Simulation summary

At the r²SCAN level, YAg<sub>6</sub>Ge<sub>2</sub> in P4/mmm, No. 123 shows a plasma frequency of 5.08 eV, a rms Fermi velocity of 7.54 ×10⁵ m/s, a resistivity times mean free path of 15.3 ×10⁻¹⁶ Ω m², a lowest plasma frequency of 4.75 eV, a highest plasma frequency of 5.68 eV and a resistivity times mean free path along best axis of 12.6 ×10⁻¹⁶ Ω m². According to r²SCAN, a dilute Mn solute in rock-salt HfC in Fm-3m has a heat of solution of Mn on Hf's site of 1.52 eV, a heat of solution of Mn on Hf's site at saturation of 1.63 eV, a change of volume by one atom of Mn on Hf's site of -5.4 Å³ and a binding energy of Mn on Hf's site with a vacancy of 0.67 eV. At the r²SCAN level, Zr<sub>2</sub>TiIr<sub>2</sub>In<sub>3</sub> in Amm2, No. 38 shows a field gradient Vzz (Zr) of 10.7 ×10²¹ V/m², a field gradient's asymmetry (Zr) of 0.36, a quadrupole coupling size (Zr) of 45.4 MHz, a highest NQR line (Zr) of 13.3 MHz, a field gradient Vzz (Ti) of 5.07 ×10²¹ V/m² and a field gradient's asymmetry (Ti) of 0.42. At the MACE-MPA-0 (machine-learned potential) level, BaSrCrTaO<sub>6</sub> in F-43m, No. 216 (at a pressure of 8 GPa) (remark: not the ground state; without LO-TO splitting) shows a highest zone-center phonon frequency of 845 cm⁻¹. According to r²SCAN and r²SCAN+rVV10, CuAu-ordered InAlAs2 in P-4m2 has an electronic permittivity of 9.79, an ionic permittivity of 2.42, a refractive index of 3.13, a birefringence of 0.001, a reflectance below the gap of 0.266 and an electronic polarisability of 18.0 Å³ per formula unit. According to r²SCAN with HSE06 band edges, an antimony substitutional on germanium in Rb<sub>3</sub>AuGe<sub>4</sub> in Pmmn, No. 59 (4f (0.55, 0.25, 0.56), growth limit minimizing the defect's ΔH<sub>f</sub>) (remark: further charges may be stable) has a formation energy with Fermi level in mid gap of 0.51 eV. According to HSE, Cu<sub>2</sub>SiTeSe<sub>2</sub> in Cc, No. 9 has a calculated band gap of 1.61 eV. At the DD-PBE0 level, ordered K<sub>0.75</sub>Rb<sub>0.25</sub>Cl in Cmmm, No. 65 shows a calculated band gap of 8.76 eV.